Formula & Theory & Remark & Result \\
\hline
Pd$_{4}$S (100)/TaRu (111) & r2SCAN+rVV10 & - & work of separation 4.76 J/m²; shortest distance across 2.48 Å; contact potential 1.59 eV \\
MnF$_{2}$ (110)/AgCd$_{2}$GaS$_{4}$ (100) & r2SCAN+rVV10 & - & work of separation 0.68 J/m²; shortest distance across 2.30 Å; interface dipole 0.27 eV \\
CuGaS$_{2}$ (110)/La$_{2}$Hf$_{2}$O$_{7}$ (110) & r2SCAN+rVV10 & - & work of separation 0.784 J/m²; shortest distance across 1.86 Å; interface dipole 1.55 eV \\
R-3m As(0001) on Pm-3m ScPd3(111) & r2SCAN+rVV10 & - & work of separation 1.78 J/m²; shortest distance across 2.40 Å; contact potential -0.142 eV \\
PtSb (10$\bar{1}$0)/NaH (100), fit 2 & r2SCAN+rVV10 & this method failed a lab check: work of separation & work of separation 0.309 J/m² \\
Pm-3m NdHg(100) on I41/amd ThCl4(001) & r2SCAN+rVV10 & this method failed a lab check: work of separation & work of separation 0.97 J/m² \\
Hf$_{3}$Al$_{3}$C$_{5}$ (0001)/α-W (111) & r2SCAN+rVV10 & - & work of separation 3.51 J/m²; shortest distance across 2.20 Å; contact potential -1.40 eV \\
Lu$_{2}$SiO$_{5}$ (11$\bar{1}$)/Sr$_{2}$Si (010) & r2SCAN+rVV10 & - & work of separation 1.52 J/m²; shortest distance across 2.46 Å; interface dipole -0.85 eV \\
KAs (001)/MgBr$_{2}$ (0001) & r2SCAN+rVV10 & - & work of separation 0.164 J/m²; shortest distance across 3.26 Å; interface dipole -0.256 eV \\
cubic GaN (110)/La$_{2}$Hf$_{2}$O$_{7}$ (110) & r2SCAN+rVV10 & - & work of separation 1.03 J/m²; shortest distance across 1.88 Å; interface dipole 0.81 eV \\
Cu$_{3}$Al (001)/NaYS$_{2}$ (0001) & r2SCAN+rVV10 & this method failed a lab check: work of separation & work of separation 0.401 J/m² \\
RuAl(110) on Al-ended Ti2AlN(0001) (211 MAX structure) & r2SCAN+rVV10 & this method failed its lab check & work of separation 4.02 J/m²; work of adhesion (at most twice the metal's surface energy) 4.02 J/m²; contact angle 61 degrees \\
CaCN$_{2}$ (01$\bar{1}$2)/KMgF$_{3}$ (100) & r2SCAN+rVV10 & - & work of separation 0.788 J/m²; shortest distance across 2.23 Å; interface dipole -0.238 eV \\
Si-ended X1 oxyorthosilicate-type La$_{2}$SiO$_{5}$ (010)–Cu (111) interface & r2SCAN+rVV10 & this method failed a lab check: a work of adhesion's change between two substrates & work of separation 0.82 J/m²; work of adhesion (at most twice the metal's surface energy) 0.82 J/m²; contact angle 124 degrees \\
I-4 Ni3P(110) on Pm-3m TmTl(110) & r2SCAN+rVV10 & - & work of separation 2.65 J/m²; shortest distance across 2.61 Å; contact potential 0.98 eV \\
α-W (110)/MgSe (100) & r2SCAN+rVV10 & this method failed a lab check: work of separation & work of separation 1.50 J/m² \\